With DFT-PBEsol, we obtain for HfVTa₄Nb₄ (space group #2) a unit cell volume of 175.0 Å³ and a number of atoms in the cell of 10.

With r2SCAN+SOC, we obtain for RbAgTe (space group P-6m2) a unit cell volume of 104.5 Å³ and a number of formula units Z of 1.

With DFT-HSE06, we obtain for Fe3N (space group P6322) (remark: doubtful) a unit-cell volume of 90.33 Å³ and a number of atoms in the cell of 8.

With r2SCAN+D3(BJ), we obtain for In₂Ga₂Te₃S₃ (space group #8) a cell volume V of 540.0 Å³, a number of formula units Z of 2 and a volume per atom of 27.00 Å³.

Calculations on RbBaP (space group #129) with r2SCAN+rVV10 yield a cell volume (6 atoms) of 242.9 Å³ and a volume per atom of 40.48 Å³.

With PET-MAD-S 1.6 (machine-learned potential), we obtain for ordered CdS₀.₄Se₀.₄Te₀.₂ (space group #160) a unit-cell volume (hexagonal axes, 30 atoms) of 682.3 Å³.

Calculations on Li₃ScMo₂Ir₆ (space group #164) with r2SCAN+rVV10 yield a conventional cell volume of 166.8 Å³, a number of formula units Z of 1 and a volume per atom of 13.90 Å³.

Calculations on InTeS (space group #63) with SevenNet-0 (machine-learned potential) (remark: doubtful: it relaxed to a cell whose proportions differ from the given one's by over 8%) yield a cell volume V of 340.0 Å³ and a number of atoms in the cell of 12.

Calculations on Rh3Ga2Al2 (space group R-3m) with r2SCAN+SOC yield a cell volume V (hexagonal axes) of 308.4 Å³ and a number of atoms in the cell of 21.

Calculations on Ru2Co2CuAl5 (space group P4/mmm) with DFT-r2SCAN yield a cell volume (Z = 1) of 124.7 Å³ and a volume per atom of 12.47 Å³.

With DFT-PBEsol, we obtain for cotunnite-type SnCl₂ a unit cell volume of 307.2 Å³, a number of formula units Z of 4 and a volume per atom of 25.60 Å³.

Calculations on ZnO (space group P63mc) with PET-OMAD-S (machine-learned potential) yield a conventional cell volume of 94.41 Å³ and a number of formula units Z of 4.

Calculations on Al2RuO5 (space group C2/c) with DFT-r2SCAN yield a cell volume V of 1475 Å³ and a number of formula units Z of 20.

With optPBE-vdW, we obtain for Ti₂TaCN₂ (space group #44) a unit-cell volume (12 atoms) of 123.8 Å³.

With DFT-r2SCAN, we obtain for CaGe₂S₅ (space group #64) a unit cell volume of 1660 Å³ and a number of atoms in the cell of 64.

With DFT-PBEsol, we obtain for Mg₃ZnCl₈ (space group #5) (remark: doubtful) a cell volume V of 700.7 Å³ and a number of formula units Z of 2.

With LAK, we obtain for TiFe (space group Pm-3m) a unit cell volume (2 atoms) of 29.62 Å³.

With DFT-HSE06, we obtain for HfPtNiZn (space group #44) a unit-cell volume of 121.6 Å³ and a number of formula units Z of 2.

With r2SCAN+rVV10, we obtain for Pb₂TiO₄ (space group #135) a unit cell volume (28 atoms) of 446.3 Å³ and a volume per atom of 15.94 Å³.

With PET-OMat-S (machine-learned potential), we obtain for GaAlBSb₃ (space group #8) a unit cell volume of 313.4 Å³ and a number of atoms in the cell of 12.

Calculations on BiSeO (space group #139) with SevenNet-0 (machine-learned potential) yield a unit cell volume (Z = 4) of 252.1 Å³.

Calculations on ordered ZnSe₀.₅S₀.₅ (space group #3) with Stillinger-Weber (force field) (remark: doubtful: it relaxed to a cell whose proportions differ from the given one's by over 8%) yield a unit-cell volume of 241.7 Å³ and a number of atoms in the cell of 12.

Calculations on HfSnS4 (space group R-3m) with DFT-PBE yield a unit cell volume (hexagonal axes) of 399.6 Å³ and a number of atoms in the cell of 18.

Calculations on RaAlInBr₆ (space group #146) with HSE06+D3(BJ) yield a unit cell volume (hexagonal axes, 27 atoms) of 985.7 Å³.